First-principles data

Formula & Space group & System & Theory & Remark & Result & measured \\
\hline
rhombohedral barium metastannate (BaSnO$_3$) & R-3, no. 148 & - & r2SCAN & - & ΔE$_{hull}$ 113 meV atom⁻¹; cohesive energy of the solid 5.11 eV/atom; theoretical density 6.24 g/cm3; formation enthalpy with spin-orbit coupling -2.346 eV/atom & BaSnO3 (cubic, Pm-3m): density = 7.23 g/cm³ (calculated from lattice constant) \\
trigonal Cu$_2$SmLiP$_2$ & P-3m1, no. 164 & - & r2SCAN & - & CIELAB lightness 70; CIE a* 1; CIE b* 0.00; chroma (C*$_{ab}$) 1 & - \\
hexagonal RuCs$_2$O$_3$ & P-62c, no. 190 & - & HSE06 & - & calculated minimum vertical gap between the valence and conduction bands 3.42 eV & - \\
orthorhombic In$_3$AgZn$_2$Ba$_6$ & Immm, no. 71 & - & PET-OMat-S (machine-learned potential) & without LO-TO splitting & highest Γ-point phonon frequency 88 cm^-1 & - \\
melt-quenched amorphous Al-B-O (cation ratio Al:B = 60:40) & - & - & r2SCAN+rVV10 & a learned potential made the glass & phonon heat capacity C$_v$(100 K) in the harmonic approximation 0.255 kJ/(kg K); phonon heat capacity C$_v$(150 K) in the harmonic approximation 0.427 kJ/(kg K); phonon heat capacity C$_v$(200 K) in the harmonic approximation 0.581 kJ/(kg K); phonon heat capacity C$_v$(250 K) in the harmonic approximation 0.711 kJ/(kg K); phonon heat capacity C$_v$(300 K) in the harmonic approximation 0.820 kJ/(kg K); phonon heat capacity C$_v$(400 K) in the harmonic approximation 0.981 kJ/(kg K) & - \\
rhombohedral AlBe$_2$KF$_8$ & R-3m, no. 166 & - & r2SCAN & - & calculated electronic band gap 7.62 eV & - \\
tetragonal SnZn$_2$GeAs$_4$ & I-4, no. 82 & 600 K & r2SCAN & - & wavenumber below which modes carry 50% of the heat in a polycrystal with 100 nm grains 57 cm^-1; wavenumber below which modes carry 90% of the heat in a polycrystal with 100 nm grains 126 cm^-1 & - \\
monoclinic AlCuTeS & Cc, no. 9 & 300 K & r2SCAN & - & lattice thermal conductivity κ$_L$ in the a direction 6.6 W/m·K; phonon thermal conductivity along b 6.1 W/m·K; lattice thermal conductivity along [001] 7.6 W/m·K & - \\
tetragonal GeSi$_3$ & P-4m2, no. 115 & - & r2SCAN & - & B$_0$ 91 GPa & - \\
tetragonal PdRu$_2$La$_5$ & I4/mcm, no. 140 & - & r2SCAN & - & CIELAB lightness 82; CIE a* -1; CIE b* 4; chroma (C*$_{ab}$) 4 & - \\
La6SbAs3S2 & C2/m & - & r2SCAN+rVV10 & - & B$_0$ 72 GPa & - \\
orthorhombic AlWV$_{14}$ & Cmmm, no. 65 & - & r2SCAN & - & B$_0$ 151 GPa & - \\
trigonal Sn$_2$AuIr & P-3m1, no. 164 & - & r2SCAN & - & a-axis resistivity at 300 K 10 μΩ·cm; electrical resistivity along the c axis at 300 K 32 μΩ·cm & - \\
monoclinic In$_2$RuY$_8$ & C2/m, no. 12 & - & r2SCAN & - & In quadrupolar coupling magnitude 92.2 MHz; highest-frequency In NQR line 14.9 MHz & - \\
K2HoNpO6 & Fm-3m & - & r2SCAN shifted to the HSE06 gap & 4f levels left out & n$_∞$ 2.02; clamped-ion dielectric permittivity ε(∞) 4.08; optical constant n at 589 nm 2.10; Abbe value 17; direct-transition absorption onset at α = 1 × 10⁴ cm⁻¹ 3.92 eV; calculated onset energy in excess of the band gap E$_g$ 0.84 eV & - \\
tetragonal SnZn$_2$S$_4$ & I-42m, no. 121 & - & the RPA on the bulk modulus (on r2SCAN's orbitals) & - & random phase approximation (RPA) bulk modulus B 44 GPa & - \\